DFT (r2SCAN) run on MgTi2MnIr2Ga2 [P-4m2] finished: states at Fermi level with spin-orbit coupling = 0.09 per eV per atom
DFT (r2SCAN) run on SrCuInSe3 [P21/m] finished: volume = 25 Å³ per atom